1. SrTa3Se6 (strontium tantalum selenide) (P63/mcm): r2SCAN+rVV10 average Bader charge of Sr 1.53 e, average Bader charge of Ta 1.52 e, average Bader charge of Se -1.01 e
2. RbV2WO8 (rubidium vanadium tungsten oxide) (C2/m): r2SCAN+U average Bader charge of Rb 0.91 e, average Bader charge of V 2.27 e, average Bader charge of W 3.09 e, average Bader charge of O -1.07 e
3. ReOBr4 (I4/m): r2SCAN+rVV10 average Bader charge of Re 2.07 e, average Bader charge of O -0.98 e, average Bader charge of Br -0.27 e
4. Pd6Sn2Ge (P-62m): DFT (r2SCAN) average Bader charge of Pd -0.32 e, average Bader charge of Sn 0.71 e, average Bader charge of Ge 0.47 e
5. Ba5Sb (barium antimonide) (C2/m): DFT (r2SCAN) average Bader charge of Ba 0.40 e, average Bader charge of Sb -2.01 e
6. Cu5Ga2Al intermetallic (I4/mmm): DFT (r2SCAN) average Bader charge of Cu -0.35 e, average Bader charge of Ga 0.10 e, average Bader charge of Al 1.55 e
7. Ba12PtAg6 intermetallic (R-3): DFT (r2SCAN) average Bader charge of Ba 0.99 e, average Bader charge of Pt -1.96 e, average Bader charge of Ag -1.66 e
8. TiCo3Ga2 (P-3m1): DFT (r2SCAN) average Bader charge of Ti 1.36 e, average Bader charge of Co -0.54 e, average Bader charge of Ga 0.12 e
9. Ir2GeAs (Pmc21): DFT (r2SCAN) average Bader charge of Ir -0.44 e, average Bader charge of Ge 0.63 e, average Bader charge of As 0.25 e
10. Rb2CaCe2Se6 (C2/m): r2SCAN+rVV10 average Bader charge of Rb 0.81 e, average Bader charge of Ca 1.50 e, average Bader charge of Ce 1.86 e, average Bader charge of Se -1.14 e
11. TaPt9Al2 intermetallic (P4/mmm): DFT (r2SCAN) average Bader charge of Ta 1.88 e, average Bader charge of Pt -0.68 e, average Bader charge of Al 2.11 e
12. Cu4Au5Al intermetallic (P4/mmm): DFT (r2SCAN) average Bader charge of Cu 0.36 e, average Bader charge of Au -0.68 e, average Bader charge of Al 1.99 e